## scandium iridium carbide (Sc₃IrC₄) (C2/m, #12), mobile holes (h⁺)
r²SCAN + SOC results
remark: The undoped crystal's own electrons and holes change the coefficient by 10 μV/K or more up to 10²¹ per cm³ at 300 K, up to 10²¹ at 600 K and up to 10²¹ at 900 K, and the second set's often at heavier doping and lower temperature too. Those values hang on the overlap, and on giving electrons and holes the same relaxation time. r2SCAN can close a real gap
maximum S²σ/τ at 300 K: 7.0 ×10¹⁰ W/(m K² s)
maximum S²σ/τ at 600 K: 12 ×10¹⁰ W/(m K² s)
maximum S²σ/τ at 900 K: 12 ×10¹⁰ W/(m K² s)

## Ba8HfTi7O24 (I4mm), electrons
HSE06 + SOC results
maximum S²σ/τ at 300 K: 7.1 ×10¹⁰ W/(m K² s)
maximum S²σ/τ at 600 K: 14 ×10¹⁰ W/(m K² s)
maximum S²σ/τ at 900 K: 20 ×10¹⁰ W/(m K² s)

## CaAl4O7 (C2/c), electrons
HSE06 + SOC results
maximum S²σ/τ at 300 K: 2.7 ×10¹⁰ W/(m K² s)
maximum S²σ/τ at 600 K: 7.6 ×10¹⁰ W/(m K² s)
maximum S²σ/τ at 900 K: 14 ×10¹⁰ W/(m K² s)

## PtP₂S₆ (C2, #5), mobile holes (h⁺)
HSE06 + SOC results
maximum S²σ/τ at 300 K: 8.4 ×10¹⁰ W/(m K² s)
maximum S²σ/τ at 600 K: 20 ×10¹⁰ W/(m K² s)
maximum S²σ/τ at 900 K: 28 ×10¹⁰ W/(m K² s)